DFT results

With r2SCAN+rVV10, we obtain for a-Al0.54K0.25Si0.16Sr0.05O1.305 (remark: a learned potential made the glass; this method failed its lab check; its conductivities tend to be low) an Allen–Feldman (AF) thermal conductivity at T = 300 K of 0.758 W/(m·K) and a thermal diffusivity coefficient at 300 K of 0.404 mm²/s. With DFT-r2SCAN, we obtain for Li2GeSiSe4 (Pmn21) an average electron effective mass of 0.46 m₀.